Calculated properties

Crystal	Symmetry	Functional	DOS at the Fermi level [per eV per atom]
Ta4Cr3Mn	P4/mmm	r2SCAN	0.66